Calculations on SrCs$_2$P$_2$O$_7$ (space group No. 15) with DFT-r2SCAN yield a distance to the next valence band of 0.00 eV. With DFT-r2SCAN, we obtain for monoclinic rubidium tantalate (space group No. 12) a distance to the next valence band of 0.10 eV. With r2SCAN+rVV10, we obtain for CuCsS (space group No. 62) a distance to the next valence band of 0.00 eV. Calculations on CsVO2(NO3)2 (space group P212121) with DFT-r2SCAN yield a distance to the next valence band of 0.00 eV. With r2SCAN+rVV10, we obtain for thallium(III) iodate (Tl(IO$_3$)$_3$) (space group No. 148) a distance to the next valence band of 0.00 eV. With r2SCAN+rVV10, we obtain for K2GeSeS2 (space group C2/m) a distance to the next valence band of 0.20 eV. Calculations on C$_{22}$H$_{16}$O$_2$ (space group No. 7) with r2SCAN+rVV10 yield a distance to the next valence band of 0.24 eV. Calculations on PdBaO$_3$ (space group No. 166) with DFT-r2SCAN yield a distance to the next valence band of 0.00 eV. With DFT-r2SCAN, we obtain for RbB$_3$N$_2$H$_{12}$ (space group No. 14) a distance to the next valence band of 0.00 eV. With DFT-r2SCAN, we obtain for BiLa$_3$O$_7$ (space group No. 63) a distance to the next valence band of 0.00 eV. With DFT-r2SCAN, we obtain for lithium sodium carbonate (NaLiCO$_3$) (space group No. 174) a distance to the next valence band of 0.04 eV. Calculations on TaBiCa$_2$O$_6$ (space group No. 36) with DFT-r2SCAN yield a distance to the next valence band of 0.49 eV.